DFT results

Task: estimate the GGA-PBEsol result for rhombohedral perovskite CsGeCl$_3$.
Answer: unit cell volume (hexagonal axes, 15 atoms) 456.6 Å³

Q: What does r²SCAN give for triclinic Hf$_8$Zn$_7$SbF$_{48}$ (P$\bar{1}$)?
A: The unit cell volume is 983.0 Å³ and the number of formula units Z is 1.

Task: estimate the HSE result for rhombohedral LaCsTe$_2$ (R$\bar{3}$m).
Answer: unit cell volume (hexagonal axes) 523.4 Å³ and number of atoms in the cell 12

Q: What does GGA-PBEsol give for monoclinic GeSiB$_5$ (C2)?
A: The unit cell volume (Z = 4) is 298.8 Å³.

Task: estimate the GAM result for HgBr3 (C2).
Answer: unit cell volume 620.9 Å³ and number of formula units Z 4

Task: estimate the r²SCAN+D3(BJ) result for monoclinic C$_2$H$_8$ClN (C2/m).
Answer: unit cell volume 442.1 Å³ and number of atoms in the cell 48

Task: estimate the r²SCAN+rVV10 result for monoclinic Sr$_2$GeSe$_2$S$_2$ (P2$_1$/m).
Answer: unit cell volume 366.4 Å³ and number of atoms in the cell 14

Task: estimate the GGA-PBE result for FeNi2 (I4/mmm).
Answer: unit cell volume 66.92 Å³, number of atoms in the cell 6 and volume per atom 11.15 Å³

Q: What does WC give for tetragonal Pb$_2$SeTe (P4/nmm)?
A: The unit cell volume is 246.9 Å³ and the number of formula units Z is 2.

Task: estimate the r²SCAN result for rhombohedral Ga$_8$Zn$_6$Mg (R$\bar{3}$).
Answer: unit cell volume (hexagonal axes) 809.1 Å³ and number of formula units Z 3

Q: What does HSE12 give for tetragonal SnSrBa (P4/nmm)?
A: The unit cell volume is 257.0 Å³, the number of formula units Z is 2 and the volume per atom is 42.84 Å³.

Task: estimate the r²SCAN result for tetragonal Ni$_2$Mn$_2$SbAs (I$\bar{4}$2d).
Answer: unit cell volume 381.1 Å³, number of formula units Z 4 and volume per atom 15.88 Å³

Task: estimate the r²SCAN+rVV10 result for Na5TbW4O16 (I41/a).
Answer: unit cell volume (104 atoms) 1449 Å³ and volume per atom 13.93 Å³

Q: What does OFR2 give for tetragonal ZnPt$_2$TiLa (I$\bar{4}$m2)?
A: The unit cell volume (Z = 2) is 194.1 Å³.

Q: What does r²SCAN give for orthorhombic Zn$_3$O$_2$ (Pmc2$_1$)?
A: The unit cell volume (Z = 14) is 877.1 Å³ and the volume per atom is 12.53 Å³.

Q: What does BEEF-vdW give for cubic Zr$_6$ZnMgO$_2$ (Fm$\bar{3}$m)?
A: The unit cell volume (40 atoms) is 723.1 Å³.